Simulation summary

- Ti$_6$Al$_2$C in Fm-3m: r2SCAN site moments (Ti) 0.21 μB